Calculated properties

Task: estimate the optPBE-vdW result for Na2YScSe2S2 in P2/m, #10.
Answer: unit cell volume (8 atoms) 185.6 Å³ and volume per atom 23.20 Å³

Task: estimate the r2SCAN+rVV10 result for PdScTe3 in R-3.
Answer: unit cell volume (hexagonal axes) 803.1 Å³ and number of atoms in the cell 30

Task: estimate the r²SCAN result for La2CuPtO6 in P2_1/m, #11.
Answer: unit cell volume (40 atoms) 502.8 Å³ and volume per atom 12.57 Å³

Q: What does GGA-PBEsol give for CdIn4As4Se in R3m, #160?
A: The unit cell volume (hexagonal axes, Z = 3) is 846.3 Å³.

Q: What does rev-vdW-DF2 give for MoReS4 in Pc, #7?
A: The unit cell volume (Z = 2) is 212.0 Å³ and the volume per atom is 17.67 Å³.

Q: What does GGA-PBE give for Gd2PtHfO4 in P4/mmm, #123?
A: The unit cell volume is 121.5 Å³ and the number of atoms in the cell is 8.

Q: What does r²SCAN give for GaVO4 in Pa-3?
A: The unit cell volume is 771.4 Å³ and the number of atoms in the cell is 48.

Task: estimate the r2SCAN+D3(BJ) result for TiSHBr in R3m, #160.
Answer: unit cell volume (hexagonal axes) 187.1 Å³, number of formula units Z 3 and volume per atom 15.59 Å³

Task: estimate the r2SCAN+rVV10 result for FrRbMnF5 in Pmmm, #47.
Answer: unit cell volume 160.7 Å³ and number of formula units Z 1

Q: What does HSE give for FeIrMnGa in F-43m (remark: doubtful)?
A: The unit cell volume is 225.9 Å³ and the number of atoms in the cell is 16.

Task: estimate the HSE result for La2TeSeF2 in Amm2, #38.
Answer: unit cell volume 272.4 Å³ and number of formula units Z 2

Task: estimate the SevenNet-0 (machine-learned potential) result for VZrTiN3 in I4mm, #107.
Answer: unit cell volume (Z = 2) 124.7 Å³